Calculated properties

Compound & Symmetry & Theory & Remark & Total magnetic moment per formula unit [μB] \\
\hline
MgAuZn2 & Fm-3m & r2SCAN & - & 0.00 \\
Y2O2Se & P-3m1 & r2SCAN+rVV10 & - & 0.00 \\
Ba4CoFeN4 & P63/m & r2SCAN & - & 0.17 \\
LaThZn$_2$ & No. 123 & r2SCAN & the magnetic order is undecided & 0.15 \\
LuFe$_4$B$_3$O$_{10}$ & No. 8 & PBE+U & - & 0.00 \\
KCaBr5 & Pnma & HSEsol & - & 0.00 \\
zircon-type lutetium orthophosphate & - & r2SCAN & - & 0.00 \\
Ca$_2$CrNbO$_6$ & No. 14 & r2SCAN & not the ground state & 3.0 \\
MoVS$_3$Te & No. 156 & rVV10+SOC & another spin order may be lower & 0.80 \\
ScIrCoSn & No. 216 & r2SCAN & other calculations of this phase find no net moment & 1.06 \\
LaPd$_2$Ge & No. 62 & r2SCAN & - & 0.00 \\
CsYW2O8 & Pccm & HSE06 & - & 0.00 \\
Cr$_2$UVO$_8$ & No. 65 & r2SCAN+U & - & 7.00 \\
CrFeNiCu & P4mm & r2SCAN & another spin order may be lower & 4.02 \\
Mo$_6$Fe$_4$Ni$_2$C & No. 227 & PBE & another spin order may be lower & 6.03 \\
Gd$_5$Ti$_2$TaO$_{14}$ & No. 1 & r2SCAN & the magnetic order is undecided & 0.00 \\